First-principles data

formula, symmetry, method, remark, result
IrFe5, "P4/mmm, #123", DFT (PBEsol), -, total spin moment 11.65 μB per formula unit
Ho2TeSe2, "Fddd, #70", r2SCAN+rVV10, 4f moments left out, total magnetic moment 0.00 μB per formula unit
CuGaGeSiAs4, I-4, HSE06 hybrid DFT, -, magnetic moment per formula unit 0.00 μB
CuMoO4-III, P-1, AM05, -, total spin moment 0.00 μB/formula unit
BiTl2F5, "Amm2, #38", r2SCAN+rVV10, -, net moment per formula unit 0.00 μB
tin ditelluride, "P-3m1, #164", r2SCAN+rVV10, -, magnetic moment 0.00 μB/formula unit
ThI2Br2, "I41md, #109", r2SCAN+rVV10, -, total spin moment 0.00 μB/formula unit
MgSc2Br6, C2/m, r2SCAN+rVV10, -, magnetic moment 0.00 μB/formula unit
V2ZrCeGe2, "P21/m, #11", DFT (PBE), -, net moment 0.00 μB/formula unit
beta-stannous selenide, -, optB86b-vdW, -, magnetic moment 0.00 μB/formula unit
Os2CsO6, "Fd-3m, #227", rVV10, -, total magnetic moment 0.00 μB/formula unit
ZrYN2, "R-3m, #166", r2SCAN meta-GGA, -, net magnetic moment per formula unit 0.00 μB
InTi2BaO6, "Cm, #8", MS-PBEl, another spin order may be lower, magnetic moment 1.0 μB per formula unit
Al4FeSm, "P21/m, #11", r2SCAN meta-GGA, 4f moments left out, magnetic moment 0.00 μB per formula unit
V2Mg2O5, "C2/m, #12", r2SCAN+rVV10, -, magnetic moment 0.00 μB/formula unit
Li3ScCl6, C2/m, DFT (PBE), -, net moment per formula unit 0.00 μB
SrGeN2, "I-42d, #122", HSE06 hybrid DFT, -, magnetic moment per formula unit 0.00 μB
FeMn3P8, "P2/m, #10", DFT (PBE), another spin order may be lower, total magnetic moment 3.0 μB/formula unit
Mo2Hg2O7, "P-1, #2", DFT (PBEsol), -, magnetic moment 0.00 μB/formula unit
ZnCdCu15B15S32, "P1, #1", B3LYP, -, net magnetic moment 0.00 μB per formula unit
RuOF2, "Immm, #71", r2SCAN+rVV10, -, net moment per formula unit 0.00 μB
Ir4RhFe, "Amm2, #38", DFT (PBEsol), another spin order may be lower, total spin moment per formula unit 2.33 μB
InYS3, "P21/m, #11", r2SCAN meta-GGA, -, magnetic moment 0.00 μB/formula unit
NiPdCoFe3, "Amm2, #38", DFT (PBEsol), another spin order may be lower, total spin moment per formula unit 10.62 μB
Ca3CO, Pnma, r2SCAN+rVV10, -, total spin moment per formula unit 0.00 μB
Be5Te3Se2, "I-4m2, #119", r2SCAN+rVV10, -, net moment 0.00 μB/formula unit
MnFeNi6, P4/mmm, r2SCAN meta-GGA, -, total spin moment 10.9 μB per formula unit
Cu2BrCl, "I-42d, #122", r2SCAN+rVV10, -, net magnetic moment per formula unit 0.00 μB
Cu3CoCd4, "P4/mmm, #123", HSE06 hybrid DFT, another spin order may be lower, net magnetic moment 1.96 μB per formula unit
silver(I) hexafluorophosphate, "R-3, #148", r2SCAN+rVV10, -, net magnetic moment 0.00 μB per formula unit
Ti3O, "P-31c, #163", r2SCAN meta-GGA, -, net moment per formula unit 0.00 μB
VCaO3, "Cmcm, #63", MVS, another spin order may be lower, total spin moment 1.00 μB/formula unit